First-principles data

| Crystal | Symmetry | Functional | Result |
|---|---|---|---|
| Cd8Cl2Te7 | Cm | r2SCAN+rVV10 | hole mass in the heaviest direction 5.64 mₑ; holes' distance to the next band at their edge 0.06 eV; electrons' least distance to the next band, among the states near their edge 0.89 eV; holes' least distance to the next band, among the states near their edge 0.05 eV; distance from the electrons' edge to the other spin's 0.00 eV; distance from the holes' edge to the other spin's 0.00 eV |
| YAl3C3 | P63/mmc | r2SCAN+rVV10 | hole mass in the heaviest direction 1.04 mₑ; holes' distance to the next band at their edge 0.28 eV; electrons' least distance to the next band, among the states near their edge 0.16 eV; holes' least distance to the next band, among the states near their edge 0.19 eV; mean mass of the heavier carrier 0.37 mₑ; contrast between the electrons' and the holes' directions 14.6 |
| Li6Ca2CdO6 | R-3 | DFT-r2SCAN | hole mass in the heaviest direction 8.87 mₑ; holes' distance to the next band at their edge 0.10 eV; electrons' least distance to the next band, among the states near their edge 2.59 eV; holes' least distance to the next band, among the states near their edge 0.00 eV |
| ISe2Tl5 | I4/mcm | r2SCAN+rVV10 | hole mass in the heaviest direction 0.51 mₑ; holes' distance to the next band at their edge 0.07 eV; electrons' least distance to the next band, among the states near their edge 0.03 eV; holes' least distance to the next band, among the states near their edge 0.01 eV; mean mass of the heavier carrier 0.36 mₑ; contrast between the electrons' and the holes' directions 2.3 |
| Mg5Sb2Te2 | R-3m | DFT-r2SCAN | hole mass in the heaviest direction 0.85 mₑ; holes' distance to the next band at their edge 0.04 eV; electrons' least distance to the next band, among the states near their edge 0.70 eV; holes' least distance to the next band, among the states near their edge 0.00 eV; complexity factor of the electrons in r2SCAN 5.2 |
| Cu4Te4Zr | P-43m | r2SCAN+rVV10 | hole mass in the heaviest direction 1.21 mₑ; holes' distance to the next band at their edge 0.09 eV; electrons' least distance to the next band, among the states near their edge 0.23 eV; holes' least distance to the next band, among the states near their edge 0.00 eV; complexity factor of the electrons 5.0 |
| orthorhombic ZnSiN2 | Pna21 | DFT-r2SCAN | hole mass in the heaviest direction 4.42 mₑ; holes' distance to the next band at their edge 0.00 eV; electrons' least distance to the next band, among the states near their edge 2.01 eV; holes' least distance to the next band, among the states near their edge 0.00 eV |
| AuNa2Sb | Cmcm | r2SCAN+rVV10 | hole mass in the heaviest direction 1.16 mₑ; holes' distance to the next band at their edge 0.49 eV; electrons' least distance to the next band, among the states near their edge 0.19 eV; holes' least distance to the next band, among the states near their edge 0.13 eV; distance from the electrons' edge to the other spin's 0.00 eV; distance from the holes' edge to the other spin's 0.00 eV |